Simulation summary

Sc4Ni2Pd (R-3m) was studied in DFT (r2SCAN), where its volume of the unit cell (hexagonal axes, Z = 3) equals 379.1 Å³.
Within DFT (r2SCAN), monoclinic CuAg₅As₂S₈ (C2) is found to have a cell volume of 696.0 Å³, a number of atoms in the cell of 32 and a volume per atom of 21.75 Å³.